First-principles data

Task: estimate the DFT (r2SCAN) result for Eu2PBr2 (space group P-3m1).
Answer: cell volume 158.4 Å³ and number of atoms in the cell 5

Q: What does DFT (r2SCAN) give for rock-salt YAs (space group Fm-3m)?
A: The cell volume (8 atoms) is 197.6 Å³.

Task: estimate the SevenNet-l3i5 (machine-learned potential) result for PtFe2 (space group P-3m1).
Answer: cell volume (Z = 1) 37.34 Å³

Task: estimate the DFT (r2SCAN) result for CeAgF5 (space group C2/c).
Answer: cell volume (Z = 4) 532.8 Å³

Task: estimate the hybrid DFT (HSE06) result for BeZn2CdTe4 (space group Pm).
Answer: cell volume 229.1 Å³, number of atoms in the cell 8 and volume per atom 28.64 Å³

Q: What does TPSS give for AuCu3-type LaBi3?
A: The cell volume (4 atoms) is 124.4 Å³.

Task: estimate the SevenNet-l3i5 (machine-learned potential) result for BaSn (space group Cmcm).
Answer: cell volume (Z = 4) 325.8 Å³

Task: estimate the r²SCAN+rVV10 result for NaLiCa4Sb2O2 (space group P2/m).
Answer: cell volume 204.2 Å³ and number of formula units Z 1

Q: What does DFT-PBEsol give for HgIn4As4S (space group R3m)?
A: The cell volume (hexagonal axes, Z = 3) is 830.9 Å³.

Q: What does DFT (r2SCAN) give for Na4MnOF4 (space group P4/nmm)?
A: The cell volume (20 atoms) is 234.2 Å³.

Q: What does DFT (r2SCAN) give for W2Cr5N7 (space group P-6m2)?
A: The cell volume (14 atoms) is 122.6 Å³.

Task: estimate the DFT (LDA) result for Cs3AuGe4 (space group Pmmn).
Answer: cell volume 528.6 Å³ and number of formula units Z 2

Task: estimate the SevenNet-l3i5 (machine-learned potential) result for hcp Co.
Answer: cell volume (2 atoms) 21.62 Å³ and volume per atom 10.81 Å³

Q: What does r²SCAN+rVV10 give for Te3Se4 (space group C2/m)?
A: The cell volume is 423.6 Å³ and the number of formula units Z is 2.

Task: estimate the r²SCAN+rVV10 result for ScBiO4 (space group C2/c).
Answer: cell volume 283.7 Å³ and number of formula units Z 4

Q: What does DFT-PBEsol give for ordered Al0.5Ga0.5I3O9 (space group P3)?
A: The cell volume (26 atoms) is 363.7 Å³ and the volume per atom is 13.99 Å³.